Formula	Symmetry	Theory	Remark	Result
LiHf3N4	No. 139	r²SCAN	-	unit-cell volume 177.8 Å³; number of atoms in the cell 16
Li2SrO2	P-3m1	HSE	-	unit-cell volume 59.55 Å³; number of formula units Z 1; volume per atom 11.91 Å³
Sc6CdB2Sb	No. 123	PET-OMAD-S (machine-learned potential)	-	conventional cell volume 195.6 Å³; number of atoms in the cell 10; volume per atom 19.56 Å³
CsS3	No. 2	HSE	-	volume of the conventional unit cell (Z = 4) 532.1 Å³; volume per atom 33.26 Å³
KPrTe4	P4/nbm	r²SCAN	-	cell volume (12 atoms) 432.5 Å³
GeCl2	No. 164	rVV10	-	volume of the conventional unit cell (3 atoms) 77.67 Å³
CsRb(OCN)2	No. 28	r²SCAN	-	volume of the conventional unit cell 316.5 Å³; number of atoms in the cell 16
IrCo3Ni3	No. 160	SevenNet-0 (machine-learned potential)	-	unit cell volume (hexagonal axes) 246.4 Å³; number of atoms in the cell 21
hexagonal CdTe	-	GGA-PBEsol	-	volume of the unit cell 136.9 Å³; number of atoms in the cell 4; volume per atom 34.23 Å³
Lu3Pd4	R-3	r²SCAN	-	volume of the conventional unit cell (hexagonal axes, 42 atoms) 810.6 Å³; volume per atom 19.30 Å³
TbIn6Al	No. 225	r²SCAN	-	volume of the conventional unit cell (32 atoms) 790.4 Å³
GaTiTaO6	P42nm	MACE-MPA-0 (machine-learned potential)	-	unit-cell volume (Z = 2) 198.5 Å³
CaLaIn4	Imm2	r2SCAN+SOC	-	unit cell volume 334.5 Å³; number of atoms in the cell 12; volume per atom 27.87 Å³
Ga4P3Bi	P-43m	PBEsol+D3	-	unit cell volume 180.9 Å³; number of formula units Z 1; volume per atom 22.61 Å³
PtNi2	No. 139	MEAM (force field)	doubtful: it relaxed to a cell whose proportions differ from the given one's by over 8%	unit cell volume (Z = 2) 74.93 Å³; volume per atom 12.49 Å³
α-Zr	P63/mmc	GGA-PBEsol	-	volume of the unit cell (2 atoms) 44.97 Å³; volume per atom 22.49 Å³